DFT results

BaO2·2H2O in Cmm2 was studied in r2SCAN+rVV10, where its volume of the conventional unit cell (18 atoms) equals 176.8 Å³.

Within PBEsol, RuIr3 in P-6m2 is found to have a unit cell volume of 55.61 Å³ and a number of formula units Z of 1.

Hf3TiO8 in P-43m was studied in PBEsol, where its volume of the conventional unit cell equals 127.4 Å³, its number of formula units Z equals 1 and its volume per atom equals 10.62 Å³.

WTiMo2Te8 in Pmm2 was studied in rVV10, where its unit-cell volume equals 322.6 Å³, its number of atoms in the cell equals 12 and its volume per atom equals 26.89 Å³.

Pd5Cu7 in C2/m was studied in r2SCAN, where its volume of the conventional unit cell equals 313.0 Å³ and its number of formula units Z equals 2.

Hf2TiPb in I4/mmm was studied in r2SCAN, where its unit cell volume (8 atoms) equals 169.4 Å³ and its volume per atom equals 21.18 Å³.

KAg2CuO4 in P4/mmm was studied in r2SCAN, where its unit cell volume (Z = 1) equals 124.4 Å³ and its volume per atom equals 15.55 Å³.

Within LDA, cubic tetranickel nitride is found to have a unit cell volume of 48.21 Å³, a number of formula units Z of 1 and a volume per atom of 9.642 Å³.

LiPb in Amm2 was studied in PBEsol, where its unit-cell volume equals 91.56 Å³ and its number of formula units Z equals 2.

Sc3SnO in Pm-3m was studied in r2SCAN, where its unit cell volume (Z = 1) equals 87.05 Å³ and its volume per atom equals 17.41 Å³.

Fe3CoCr8O16 in P-4m2 was studied in PBE+U, where its volume of the conventional unit cell (Z = 1) equals 309.4 Å³.

Within PBEsol, In3N2As in P3m1 is found to have a unit cell volume of 114.4 Å³, a number of atoms in the cell of 6 and a volume per atom of 19.07 Å³.

Ca2V2O7 in P-1 was studied in r2SCAN, where its cell volume V equals 289.1 Å³, its number of atoms in the cell equals 22 and its volume per atom equals 13.14 Å³.

ZnNi2O3 in P-3m1 was studied in r2SCAN, where its unit cell volume (Z = 1) equals 55.56 Å³.

Nb2ZrSe6 in C2/m was studied in HSE06+D3(BJ), where its unit cell volume (Z = 2) equals 390.8 Å³ and its volume per atom equals 21.71 Å³.

SrNb2C2 in P2/m was studied in SevenNet-l3i5 (machine-learned potential), where its unit cell volume (5 atoms) equals 89.69 Å³.

Within r2SCAN, Zr7TaPd16Ga8 in Fm-3m is found to have a unit-cell volume (Z = 4) of 2097 Å³ and a volume per atom of 16.38 Å³.

Within PBEsol, Mg4Ir4Ga2SiGe in I4mm is found to have a unit cell volume of 407.1 Å³ and a number of atoms in the cell of 24.

ZnPdAl2 in Fm-3m was studied in PET-OMAD-S (machine-learned potential), where its unit cell volume (16 atoms) equals 230.9 Å³.

Within PBEsol, KYCd2Cl8 in Cm is found to have a unit cell volume (Z = 2) of 650.4 Å³.

Within vdW-DF3-opt2, HfZr2S3Se3 in P3m1 is found to have a unit-cell volume (Z = 1) of 212.4 Å³ and a volume per atom of 23.60 Å³.

Within r2SCAN+rVV10, CsSbSe4 in P-1 is found to have a volume of the unit cell (12 atoms) of 402.0 Å³.

Within r2SCAN+rVV10, Tl3PaU3Te8 in R-3m is found to have a unit cell volume (hexagonal axes) of 1673 Å³ and a number of formula units Z of 3.

Within r2SCAN+rVV10, MgAl2SiAs4 in I-42m is found to have a conventional cell volume of 367.2 Å³ and a number of formula units Z of 2.

Within r2SCAN+U, K4CaCu2O4 in P41212 is found to have a conventional cell volume of 836.0 Å³ and a number of formula units Z of 4.

CdInSbTe in Pmn21 was studied in r2SCAN+rVV10, where its volume of the conventional unit cell (Z = 2) equals 277.2 Å³.

Within SevenNet-0 (machine-learned potential), Cs2AuGaCl6 in Fm-3m is found to have a volume of the conventional unit cell of 1128 Å³ and a number of formula units Z of 4.

LaPdZn2Al in Imm2 was studied in LDA, where its unit cell volume equals 185.3 Å³ and its number of atoms in the cell equals 10.

Cs2KLi3Sb2 in R3m was studied in r2SCAN, where its unit cell volume (hexagonal axes) equals 905.5 Å³ and its number of formula units Z equals 3.

Pd3Si in Pm-3m was studied in r2SCAN, where its unit cell volume equals 56.66 Å³ and its number of atoms in the cell equals 4.

TlSc3(BO3)4 in R32 was studied in r2SCAN+rVV10, where its cell volume (hexagonal axes) equals 642.0 Å³ and its number of atoms in the cell equals 60.

Within r2SCAN, B20 cobalt monogermanide in P213 is found to have a cell volume V (8 atoms) of 96.56 Å³.